## hexagonal Hf4GaC3 in No. 194
r²SCAN results
gallium electric field gradient (Vzz): -16.4 ×10²¹ V/m²
gallium electric field gradient (EFG) asymmetry parameter: 0.00
Ga NQCC (absolute value): 67.8 MHz
frequency of the uppermost Ga NQR line: 33.9 MHz

## monoclinic Ba2SrSn2As4 in No. 12
r2SCAN+rVV10 results
barium electric field gradient (Vzz): 4.93 ×10²¹ V/m²
barium electric field gradient (EFG) asymmetry parameter: 0.40
Ba NQCC (absolute value): 28.1 MHz
frequency of the uppermost Ba NQR line: 14.4 MHz
strontium electric field gradient (Vzz): -1.89 ×10²¹ V/m²
strontium electric field gradient (EFG) asymmetry parameter: 0.53

## orthorhombic Ca2Rh3Ga5 in No. 72
r²SCAN results
calcium electric field gradient (Vzz): 1.92 ×10²¹ V/m²
calcium electric field gradient (EFG) asymmetry parameter: 0.45
Ca NQCC (absolute value): 1.90 MHz
frequency of the uppermost Ca NQR line: 0.398 MHz

## rhombohedral SrSn2 in No. 166
r²SCAN results
strontium electric field gradient (Vzz): -3.00 ×10²¹ V/m²
strontium electric field gradient (EFG) asymmetry parameter: 0.00
Sr NQCC (absolute value): 22.2 MHz
frequency of the uppermost Sr NQR line: 3.69 MHz
tin electric field gradient (Vzz): -12.6 ×10²¹ V/m²
tin electric field gradient (EFG) asymmetry parameter: 0.00

## tetragonal CdIn2GeAs4 in No. 121
r2SCAN+rVV10 results
cadmium electric field gradient (Vzz): 5.09 ×10²¹ V/m²
cadmium electric field gradient (EFG) asymmetry parameter: 0.00
indium electric field gradient (Vzz): -0.111 ×10²¹ V/m²
indium electric field gradient (EFG) asymmetry parameter: 0.00
In NQCC (absolute value): 2.06 MHz
frequency of the uppermost In NQR line: 0.344 MHz

## triclinic NaPTeO5 in No. 2
r²SCAN results
tellurium electric field gradient (Vzz): -55.9 ×10²¹ V/m²
tellurium electric field gradient (EFG) asymmetry parameter: 0.24

## monoclinic C5H9Cl5MoNO2 in No. 4
r2SCAN+rVV10 results
nitrogen electric field gradient (Vzz): 2.18 ×10²¹ V/m²
nitrogen electric field gradient (EFG) asymmetry parameter: 0.58
N NQCC (absolute value): 1.08 MHz
frequency of the uppermost N NQR line: 0.962 MHz
molybdenum electric field gradient (Vzz): 17.2 ×10²¹ V/m²
molybdenum electric field gradient (EFG) asymmetry parameter: 0.12

## rhombohedral Sr2YSbO6 in No. 148
r²SCAN results
strontium electric field gradient (Vzz): 5.21 ×10²¹ V/m²
strontium electric field gradient (EFG) asymmetry parameter: 0.00
Sr NQCC (absolute value): 38.4 MHz
frequency of the uppermost Sr NQR line: 6.40 MHz
yttrium electric field gradient (Vzz): 3.10 ×10²¹ V/m²
yttrium electric field gradient (EFG) asymmetry parameter: 0.00

## hexagonal RaSr2In6O12 in No. 174
r²SCAN results
radium electric field gradient (Vzz): 67.8 ×10²¹ V/m²
radium electric field gradient (EFG) asymmetry parameter: 0.00

## tetragonal Y2ZnSi2 in No. 127
r²SCAN results
yttrium electric field gradient (Vzz): 4.30 ×10²¹ V/m²
yttrium electric field gradient (EFG) asymmetry parameter: 0.94
zinc electric field gradient (Vzz): -1.72 ×10²¹ V/m²
zinc electric field gradient (EFG) asymmetry parameter: 0.00
Zn NQCC (absolute value): 5.08 MHz
frequency of the uppermost Zn NQR line: 1.52 MHz

## η-MgZn2
r²SCAN results
magnesium electric field gradient (Vzz): 0.30 ×10²¹ V/m²
magnesium electric field gradient (EFG) asymmetry parameter: 0.00
Mg NQCC (absolute value): 1.43 MHz
frequency of the uppermost Mg NQR line: 0.428 MHz

## tetragonal NbRhIrZn in No. 119
r²SCAN results
zinc electric field gradient (Vzz): -0.11 ×10²¹ V/m²
zinc electric field gradient (EFG) asymmetry parameter: 0.00
Zn NQCC (absolute value): 0.328 MHz

## cubic La3FeSn in No. 221
r²SCAN results
lanthanum electric field gradient (Vzz): 24.5 ×10²¹ V/m²
lanthanum electric field gradient (EFG) asymmetry parameter: 0.00
La NQCC (absolute value): 122 MHz
frequency of the uppermost La NQR line: 26.2 MHz
iron electric field gradient (Vzz): 0.00 ×10²¹ V/m²
tin electric field gradient (Vzz): 0.00 ×10²¹ V/m²